Crystal & Symmetry & Theory & N(E$_F$) [per eV per atom] \\
\hline
Sr$_5$ZnIn$_4$ & P4/mmm & r²SCAN & 0.56 \\
Ca$_6$Mg$_5$Ag & Cmmm & r²SCAN & 0.70 \\
Pt$_3$GaSi$_2$ & P2$_1$/m & r²SCAN & 0.22 \\
tetragonal Heusler Rh$_2$FeSb & - & r²SCAN & 0.49 \\
ordered Sr$_{0.5}$Ca$_{0.5}$Al & Amm2 & r²SCAN & 0.64 \\
La$_2$Rh$_4$SnAs$_3$ & P$\bar{4}$m2 & r²SCAN & 0.73 \\
CaPdCu$_4$ & P$\bar{6}$m2 & r²SCAN & 0.30 \\
Pt5AgZn6 & Cmmm & r²SCAN & 0.21 \\
Y$_4$NSeS$_2$ & P2/m & r²SCAN & 0.36 \\
ScPt$_3$Ga$_2$ & P6$_3$/mmc & r²SCAN & 0.29 \\
HfZr2Pd2Cu2As4 & Pm & r²SCAN & 0.38 \\
La3Ni3Ga2 & Cmcm & r²SCAN & 0.74 \\
Nb3Mo3B4 & Amm2 & r²SCAN & 0.35 \\
Cr$_2$Ni$_6$Ir & Fmmm & r²SCAN & 1.26 \\
Ir$_5$B$_4$ & P6$_3$/mmc & r²SCAN & 0.34 \\
Ca$_3$MgNi & C2/m & r²SCAN & 0.83 \\